Computed values

formula & symmetry & case & functional & 1/τ_POP (electrons, pure crystal, 600 K) [per ps] & S (AMSET, ne = 10¹⁹ cm⁻³, T = 600 K) [μV K⁻¹] \\
\hline
orthorhombic As4CdZn & F222, orthorhombic & temperature: 600, bands: hse06, carriers: electrons, doping: 19 & AMSET without the carriers' screening of phonons (r2SCAN's bands fitted to HSE06's, with spin-orbit coupling) & 47.9 & -271 \\